Simulation summary

LDA run on α-magnesium dichloride finished: unit cell volume (hexagonal axes, Z = 3) = 186.4 Å³, volume per atom = 20.71 Å³
r²SCAN run on PtNi2Si4 (R-3m) finished: cell volume V (hexagonal axes, Z = 3) = 284.6 Å³
r²SCAN run on CaY2Al2 (Cmmm) finished: conventional cell volume (Z = 2) = 278.5 Å³
r2SCAN+U run on Ba4 Cu1 Fe3 O12 (Im-3m) finished: unit cell volume (Z = 2) = 496.8 Å³, volume per atom = 12.42 Å³